First-principles data

formula  space group  case  functional  result
YMgAu2Zn2  P-3m1  -  r2SCAN  theoretical band gap 0.00 eV
InCuZr  #216  -  r2SCAN  plasma frequency 0.50 eV; root-mean-square Fermi velocity 2.89 ×10⁵ m/s; ρ0 × λ 696 ×10⁻¹⁶ Ω m²
AuRb2I8  #12  -  r2SCAN+rVV10  gold 5d density of states at the Fermi energy per eV per gold atom 0.026; iodine 5p density of states at the Fermi energy per eV per iodine atom 0.19
C10H9NO5S  #2  -  r2SCAN+rVV10  elastic constant C24 -1.3 GPa; elastic constant C25 -0.7 GPa; elastic constant C26 0.0 GPa; elastic constant C34 -0.4 GPa; elastic constant C35 1.4 GPa; elastic constant C36 0.1 GPa
Au2PtMg3Sc3  #189  -  r2SCAN  magnitude of CQ(Mg) 4.00 MHz; highest nuclear quadrupole resonance frequency of magnesium 1.19 MHz
PbTi5Si2  #140  at the lattice parameters of Ti5GeSi2  r2SCAN  mean nearest-neighbor separation 2.559 Å; average distance from the Pb site to its 10 nearest neighbors 2.778 Å
CaZrO3  R3c  -  r2SCAN  highest phonon frequency ω_max 769 cm^-1; DOS-weighted average phonon frequency ωav 330 cm^-1; Debye characteristic temperature from the first moment of the phonon spectrum 634 K; widest gap in the phonon density of states 154 cm^-1; ZPE 61.4 meV atom⁻¹; mass-specific isochoric heat capacity at 298 K 0.554 J g⁻¹ K⁻¹
NiCuGe2O6  #15  -  HSE06  size of the largest magnetic moment inside any nickel atomic sphere 1.72 μ_B; size of the largest magnetic moment inside any copper atomic sphere 0.77 μ_B